DFT results

CoAl₃ in Cmcm, neutral v_{Al} defect (12-fold site), 24-atom cell, Co-rich growth conditions
functional: BEEF-vdW
remark: doubtful: it includes the strain energy of another functional's geometry
formation energy: 1.28 eV

zirconium carbosulfide MAX phase, neutral v_{Zr} defect, at the Zr-rich extreme
functional: DFT-r2SCAN
formation energy: 4.39 eV

NdAg₂In in Fm-3m, neutral v_{In} defect, at the In-rich extreme
functional: DFT-r2SCAN
formation energy: 2.63 eV

Mg2La in P63/mmc, neutral Mg vacancy (site 1 of 2), 36-atom cell, La-rich
functional: DFT-r2SCAN
formation energy: 1.19 eV

Cu₂Au₆Al in Fmmm, neutral v_{Au} defect, 8h site at (0, 0.35, 0), Au-rich conditions
functional: DFT-r2SCAN
formation energy: 0.57 eV

YCoSb₂ in P4/nmm, neutral Hᵢ defect, supercell size: 32 atoms, reference: pure elements
functional: PET-OMat-S (machine-learned potential)
formation energy: 0.35 eV

Zr₃Ir₂RhAl₃ in P31m, neutral Cᵢ defect, supercell size: 27 atoms, reference: pure elements
functional: DFT-HSE06
remark: doubtful: it includes the strain energy of another functional's geometry
formation energy: 0.99 eV

NbTi₅C₆ in P2/m, neutral v_{C} defect (site 1 of 4), supercell size: 24 atoms, reference: pure elements
functional: DFT-PBEsol
formation energy: 0.99 eV

CuGe₂P₃ in Imm2, neutral v_{Cu} defect, supercell size: 30 atoms, reference: pure elements
functional: MACE-MPA-0 (machine-learned potential)
formation energy: 0.98 eV

Ta3Nb2CN4 in P3m1, neutral C vacancy, 40-atom cell, from the pure elements
functional: DFT-r2SCAN
formation energy: 2.14 eV

Hf₂MnPd₉ in P4/mmm, neutral v_{Pd} defect (site 3 of 4), supercell size: 24 atoms, reference: pure elements
functional: PET-OMat-S (machine-learned potential)
formation energy: 2.10 eV

Cs2PtP2 in Cmcm, neutral P vacancy, 30-atom cell, from the pure elements
functional: DFT-PBEsol
formation energy: 1.81 eV

MgBeCd2Te4 in Cm, neutral Be vacancy, 48-atom cell, from the pure elements
functional: DFT-r2SCAN
formation energy: 2.17 eV

Hf₃S₂SeTe₃ in P31m, neutral Se_{Te} defect, supercell size: 27 atoms, reference: pure elements
functional: rVV10
formation energy: -0.77 eV

In₅GaAs₃Sb₃ in Cm, neutral Gaᵢ defect, supercell size: 36 atoms, reference: pure elements
functional: DFT (LDA)
remark: doubtful: it includes the strain energy of another functional's geometry
formation energy: 0.71 eV

Ir₂ZnGa in P4/mmm, neutral Ir_{Zn} defect, supercell size: 32 atoms, reference: pure elements
functional: DFT-HSE06
remark: doubtful: it includes the strain energy of another functional's geometry
formation energy: 1.96 eV